Computed values

compound	space group	functional	result
LaRh2PdB	#123	r2SCAN	plasma energy ħω_p 2.80 eV; √⟨v_F²⟩ 6.21 ×10⁵ m/s; ρ_0 × λ 43.3 ×10⁻¹⁶ Ω m²; plasma frequency along the direction where it is lowest 2.35 eV; ω_p,max 2.99 eV; electrical resistivity times electron mean free path (ρ·λ) for transport along the best axis 38.1 ×10⁻¹⁶ Ω m²
D019 WCo3	-	r2SCAN	elastic modulus c11 460 GPa; elastic modulus c12 196 GPa; elastic modulus c13 124 GPa; elastic modulus c33 481 GPa; elastic modulus c44 113 GPa